Q: What does hybrid DFT (HSE06) give for the (011) surface of Ge(TeO3)2 (space group P21/c) (ending in O over Te and O, from the bulk band edges)?
A: The surface ionisation energy is 7.61 eV.

Task: estimate the DFT (r2SCAN) result for Fe2NiPt3 (space group P4/mmm).
Answer: atomic volume 13.7 Å³ per atom

Q: What does hybrid DFT (HSE06) give for the oxygen vacancy (V_O) in scheelite-type zirconium germanate (remark: further charges may be stable)?
A: The (2+/0) transition level above the valence band is 2.94 eV and the (2+/0) transition level below the conduction band is 2.84 eV.

In the lab, unstrained BaO (Fm-3m) shows an electronic permittivity of 3.9 (square of refractive index) and a refractive index of 1.98 (at 589.3 nm, 293 K).
Q: What does SG4 give for NiAs-type barium oxide (+2.4% [1-100] uniaxial strain, lateral dimensions fixed)?
A: The lowest optical phonon frequency at Γ (imaginary shown as negative) is 76.19 cm-1, the mean electronic dielectric constant ε_∞ is 4.648 and the static refractive index n(0) averaged over directions is 2.156.

Q: What does r2SCAN+rVV10 shifted to the HSE06 gap give for Na2Ga2Te3Se (space group C2)?
A: The refractive index at 589 nm for light polarized at 11° to a is 2.68, the index of refraction along b at a wavelength of 589 nm is 2.75 and the refractive index (589 nm, 23° from c) is 2.79.

Q: What does r2SCAN+rVV10 with HSE06 band edges give for V on Pr's site in NaPrTe2 (space group Fd-3m) (in the growth that favours it most)?
A: The formation energy at the VBM for charge state +2 is 1.12 eV, the formation energy at the VBM for charge state +1 is 0.74 eV, the formation energy at the VBM for charge state 0 is 0.84 eV and the formation energy at the VBM for charge state -1 is 1.64 eV.

Q: What does r2SCAN+rVV10 with dielectric-dependent hybrid r2SCAN band edges give for CuAlSe2 (101) with a MgGeP2 (101) overlayer, coincidence cell 2 (remark: this method missed its lab check)?
A: The conduction band offset of MgGeP2 with respect to CuAlSe2 is -0.38 eV.

Q: What does r2SCAN+U give for MnCl2F (space group C2/m)?
A: The electron band mass is 0.83 m0.

Q: What does DFT (r2SCAN) give for Mn4Co11Ge5 (space group R-3m)?
A: The average Bader volume of Mn is 10.0 Å³, the average Bader volume of Co is 11.3 Å³ and the average Bader volume of Ge is 13.3 Å³.

Q: What does DFT (r2SCAN) give for ZnIn3 (space group P4/mmm)?
A: The Im ε_inter at ħω = 3 eV is 3.4 and the Im ε_inter at ħω = 5 eV is 0.71.

Q: What does r2SCAN+rVV10 give for the (0001) surface of MgTlAs (space group R-3m)?
A: The surface formation energy is 0.21 J/m2.

Q: What does DFT (r2SCAN) give for LaFeCN (space group P4/nmm)?
A: The normalized volume derivative of the magnetic moment, (V/M)(dM/dV) is 1.37 and the bulk modulus B is 162 GPa.

In the lab, B (phase not stated) shows a linear thermal expansion coefficient of 5 10⁻⁶/K (296 K, boron fibre, density 2.4 g/cm3). In the lab, B (β, rhombohedral, R-3m) shows a Grüneisen parameter of 1 (high-temperature value, thermal expansion).
Q: What does DFT (r2SCAN) give for gamma-orthorhombic boron?
A: The mean linear CTE at 300 K is 4.6 ppm/°C, the mean coefficient of linear thermal expansion from 300 to 1000 K is 7.5 ppm/°C, the α_L (full QHA, 300 K) is 4.6 ppm/°C, the mean Gruneisen coefficient γ(300 K) is 1.11, the thermal pressure coefficient at 300 K is 3.0 MPa/K and the volumetric expansion from zero-point vibrations relative to the static lattice is 1.33 % of volume.

Q: What does HSE06 + spin-orbit coupling give for electrons in K2BaCr2O8 (space group R-3m)?
A: The Seebeck coefficient (1e+18 cm⁻³ doping, 600 K) is -792 uV/K, the Seebeck coefficient (1e+19 cm⁻³ doping, 600 K) is -594 uV/K, the Seebeck coefficient (1e+20 cm⁻³ doping, 600 K) is -396 uV/K and the Seebeck coefficient (1e+21 cm⁻³ doping, 600 K) is -198 uV/K.

Q: What does r2SCAN+rVV10 with HSE06 band edges give for sulfur replacing phosphorus (S_P) in Sr3P4 (space group Fdd2) (16b (0.09, 0.17, 0.99))?
A: The emission FWHM at 300 K for hole capture in charge state -1 is 0.29 eV.

Task: estimate the DFT (r2SCAN) result for CsTlSbF5 (space group Cmcm).
Answer: main component V_zz of the EFG tensor at Cs -3.26 ×10²¹ V/m², asymmetry parameter of the electric field gradient at Cs 0.67, magnitude of C_Q(Cs) 0.270 MHz, maximum cesium nuclear quadrupole resonance (NQR) frequency 0.055 MHz, main component V_zz of the EFG tensor at Tl 1.69 ×10²¹ V/m² and asymmetry parameter of the electric field gradient at Tl 0.11